TlIBr4 (space group C2/c) | HSE06 | calculated least direct gap: 1.78 eV | calculated band gap with spin-orbit coupling: 1.70 eV | calculated least direct gap with spin-orbit coupling: 1.70 eV
BaSrCuGe3 (space group Fmmm) | r²SCAN | electrons per atom (filled shells, Ge 4p): 3.4 | band centre from the Fermi level (filled shells, Ge 4p): -2.45 eV
Sr2RhO4 (distrontium rhodate) (space group I4/mmm), dilute Cu dopant | r²SCAN (remark: it replaces Rh; with a chemical potential of -1.28 eV for the replaced atom) | heat of solution from its element: -0.50 eV
La2GeSe (space group P4/mmm) | r2SCAN+rVV10 | colour CIELAB (L*): 63 | colour CIELAB (a*): -1 | colour CIELAB (b*): 2 | colour CIELAB (C*): 2
KCr2SnO8 (space group P1), Mössbauer hyperfine parameters of 119Sn | r²SCAN | isomer shift against CaSnO3 or SnO2 (Sn): 0.18 mm/s | quadrupole splitting (Sn): -0.23 mm/s | field gradient Vzz (Sn): 2.61 ×10²¹ V/m² | field gradient's asymmetry (Sn): 0.69
Mg2Pd9Bi (space group P4/mmm) | r²SCAN | nearest neighbours (Mg–Pd): 2.76 Å | nearest neighbours (Pd–Pd): 2.78 Å | nearest neighbours (Pd–Bi): 2.82 Å
amorphous Ge14Sb11Te75 | r2SCAN with HSE06's shift (remark: a learned potential made the glass) | refractive index at 1550 nm: 4.811
MgPd5Al4 (space group P4/mmm), (110) surface, 8.6 Å film | HSE06 | work function: 4.63 eV